Computed values

* Pb₂Ta₁₅O₃₂ in No. 148: DFT (r2SCAN) unit cell volume (hexagonal axes, 147 atoms) 1875 Å³
* Ti₂NbAl₃ in No. 65: PET-OMat-S (machine-learned potential) unit cell volume 196.8 Å³, number of atoms in the cell 12
* ordered Ge₀.₂₅Si₀.₇₅ in No. 63: GFN1-xTB (tight binding) unit cell volume 361.3 Å³, number of atoms in the cell 16
* Tl₆Al₂Ga₄S₃Se₉ in No. 8: PBE+D3(BJ) unit cell volume (Z = 2) 1295 Å³, volume per atom 26.97 Å³
* LaMo₂Sn₂C in No. 123: HSE12s unit cell volume (Z = 1) 114.5 Å³
* marcasite-type ruthenium diarsenide: vdW-DF2 unit cell volume 114.5 Å³, number of formula units Z 2
* MoGa₆ in No. 225: DFT (r2SCAN) unit cell volume 473.9 Å³, number of formula units Z 4, volume per atom 16.92 Å³
* RhGe₃P₃ in No. 160: DFT (r2SCAN) unit cell volume (hexagonal axes, Z = 3) 384.1 Å³
* NaTaSb2O8 in Cmmm: DFT (r2SCAN) unit cell volume 284.9 Å³, number of formula units Z 2, volume per atom 11.87 Å³
* zinc-blende MgSe in F-43m: DFT (r2SCAN) unit cell volume (8 atoms) 209.4 Å³, volume per atom 26.18 Å³
* PNbO₄ in No. 33: SevenNet-0 (machine-learned potential) unit cell volume 329.8 Å³, number of atoms in the cell 24
* Y₂Si₃N₄O₃ in No. 113: DFT (PBE) unit cell volume (24 atoms) 288.3 Å³
* PdAlSb in No. 216: DFT (PBEsol) unit cell volume (Z = 4) 237.0 Å³
* La₃NSe₃ in No. 62: DFT (r2SCAN) unit cell volume (28 atoms) 753.5 Å³
* SbNS₂F₆ in No. 12: r2SCAN+D4 unit cell volume (20 atoms) 328.2 Å³, volume per atom 16.41 Å³
* dolomite-type BaSn(BO₃)₂: DFT (r2SCAN) unit cell volume (hexagonal axes, Z = 3) 387.6 Å³
* W2Mo2S5Se3 in P3m1: r2SCAN+D3(BJ) unit cell volume 226.2 Å³, number of formula units Z 1
* CuIn₂AsS₂ in No. 119: DFT (PBEsol) unit cell volume (Z = 2) 277.3 Å³
* ordered Hf₂.₅Ti₀.₅In₂ in No. 123: DFT (r2SCAN) unit cell volume 211.3 Å³, number of atoms in the cell 10
* Ba₂LaAu in No. 123: AM05 unit cell volume (4 atoms) 152.6 Å³
* La₁₂TiPd₁₂Sn₁₁ in No. 38: DFT (r2SCAN) unit cell volume 3460 Å³, number of formula units Z 4
* BaRuSi in No. 129: DFT (r2SCAN) unit cell volume (Z = 2) 179.7 Å³
* AgAu₂In in No. 123: r2SCAN-L unit cell volume 75.96 Å³, number of atoms in the cell 4
* La₃RhSe₂ in No. 139: r2SCAN+SOC unit cell volume (12 atoms) 339.3 Å³